Within DFT (r2SCAN), Ge$_5$SSe$_2$Te$_2$ (No. 160) (remark: doubtful: it relaxed to a cell whose proportions differ from the given one's by over 8%) is found to have a cell volume V (hexagonal axes) of 745.5 Å³ and a number of formula units Z of 3.

HfVZrCrN$_4$ (No. 25) was studied in DFT (PBEsol), where its unit-cell volume equals 81.30 Å³ and its number of formula units Z equals 1.

Within BEEF-vdW, LaLu$_2$NO$_2$ (No. 164) is found to have a unit cell volume (6 atoms) of 88.70 Å³.

PtAg$_3$ (No. 221) was studied in DFT (PBE), where its volume of the unit cell equals 68.36 Å³, its number of formula units Z equals 1 and its volume per atom equals 17.09 Å³.